At the MS0 level, the (100) LaIr2GeP surface (P4/nmm) (4.1-Å-thick slab) (remark: doubtful: it includes the strain energy of another functional's geometry) shows an E_surf of 1.3 J/m^2.
According to r²SCAN, a (101)-oriented surface of NbO2 (niobium(IV) oxide) (I4_1/a) (2 O termination above 2 O and Nb) has an E_surf of 1.4 J/m^2.
At the r2SCAN+U level, the (110) surface of Mn4B6O13 (I-43m) shows an E_surf of 1.2 J/m^2.
At the r²SCAN level, the (001) Mn3Ir surface (Cmcm) shows an E_surf of 1.9 J/m^2.
At the r²SCAN level, the (001) Y5Ir3 surface (P4/ncc) (a half-occupied layer of Y termination above 4 Y) shows an E_surf of 1.5 J/m^2.
At the r²SCAN level, the (110) GdMnCu4 surface (Cmmm) shows an E_surf of 1.4 J/m^2.
According to r2SCAN+rVV10, the (10-12) WTeSe surface (P31c) (remark: perhaps lowered by a distortion) has an E_surf of 0.8 J/m^2.
At the r2SCAN+rVV10 level, the (110) Ba3In2P4 surface (C2/c) (InP termination above Ba) shows an E_surf of 0.8 J/m^2.